Computed values

tetragonal CoNi6Sb (P4/mmm) | r²SCAN | bulk modulus K: 196 GPa